Formula	Space group	Functional	Result
KUOF5	I4mm	r²SCAN+rVV10	volume of the unit cell (Z = 2) 405.8 Å³; volume per atom 25.36 Å³
Cs2CaMgF6	R-3m	r²SCAN0	unit cell volume (hexagonal axes) 1543 Å³; number of atoms in the cell 90
Ru2Cu3	I4/mmm	LDA	cell volume 120.1 Å³; number of atoms in the cell 10
KTiO(BO3)	P3	PBE	cell volume 96.11 Å³; number of atoms in the cell 7
ordered Al0.5Ga0.5Te0.25Se0.25S0.5	Cm	PET-OMAD-S+D3(BJ) (machine-learned potential)	volume of the unit cell 368.9 Å³; number of atoms in the cell 16
BeHg5Se4Te2	P3m1	PBEsol	cell volume V 344.4 Å³; number of atoms in the cell 12
TaAs	I4_1md	HSE06	cell volume 137.5 Å³; number of formula units Z 4; volume per atom 17.18 Å³
Nb4AuC2O	P-6m2	r2SCAN	cell volume V (8 atoms) 106.0 Å³